Computed values

r2SCAN+rVV10 shifted to the HSE06 gap run on Cd₂Rb₂Po₂S (#12) finished: theoretical onset energy in excess of the band gap Eg = 0.10 eV, photon energy at which the direct absorption coefficient reaches 10 μm⁻¹ = 2.40 eV, 589 nm absorption coefficient due to k-conserving transitions = 4.6 per μm, maximum theoretical PV efficiency for a 0.5-micrometer-thick absorber (direct absorption only) = 26.3 %
DFT-PBEsol run on Sc₃C₄ (#87), (1 1 0) surface finished: workfunction = 3.14 eV